First-principles data

Within GGA-PBEsol, Ba2P (space group Fm-3m) is found to have a volume of the unit cell of 429.9 Å³ and a number of atoms in the cell of 12.

Within r²SCAN, MoZn3Zr4 (space group Cmmm) is found to have a unit cell volume (Z = 2) of 296.0 Å³ and a volume per atom of 18.50 Å³.

Within HSE06+D3, AgGaP2SSe5 (space group P1) is found to have a cell volume V of 236.0 Å³, a number of atoms in the cell of 10 and a volume per atom of 23.60 Å³.

Within GGA-PBE, SrLuAl4Ge4 (space group P2/m) is found to have a volume of the conventional unit cell (10 atoms) of 219.8 Å³.

Within rigid-ion Morse (force field), ZrGeO4 (zirconium germanate) (space group Pmmm) is found to have a unit-cell volume (12 atoms) of 135.0 Å³.

Within r²SCAN+SOC, AlCuHfIr (space group F-43m) is found to have a conventional cell volume of 244.1 Å³ and a number of atoms in the cell of 16.

Within optB88-vdW, GaGeRu4Zn2 (space group P4/mmm) is found to have a unit cell volume of 110.2 Å³ and a number of atoms in the cell of 8.

CrZr6 (space group R-3) was studied in GGA-PBEsol, where its unit cell volume (hexagonal axes) equals 428.9 Å³ and its number of formula units Z equals 3.

CsCu2Na2P2Rb (space group Pm) was studied in LDA, where its conventional cell volume equals 200.4 Å³, its number of atoms in the cell equals 8 and its volume per atom equals 25.05 Å³.

F6GdK3 (space group P21/c) was studied in HSE06, where its cell volume V equals 389.2 Å³ and its number of atoms in the cell equals 20.

AuNiTi4 (space group P4/mmm) was studied in r²SCAN, where its cell volume V (6 atoms) equals 94.38 Å³.

Within r²SCAN, La5NbN6 (space group C2/m) is found to have a unit-cell volume (24 atoms) of 397.2 Å³ and a volume per atom of 16.55 Å³.

Gd3Ni2Pb (space group P-3m1) was studied in r²SCAN, where its volume of the unit cell equals 143.7 Å³, its number of atoms in the cell equals 6 and its volume per atom equals 23.95 Å³.

NaLi2Ta3O6 (space group Cm) was studied in r²SCAN+rVV10, where its volume of the unit cell equals 240.3 Å³ and its number of formula units Z equals 2.

Within MACE-MPA-0 (machine-learned potential), CSi3O8 (space group R3m) is found to have a unit cell volume (hexagonal axes, 36 atoms) of 551.4 Å³.

Pd2Sb2SeTe (space group P21) was studied in GGA-PBEsol, where its unit cell volume equals 265.6 Å³, its number of atoms in the cell equals 12 and its volume per atom equals 22.14 Å³.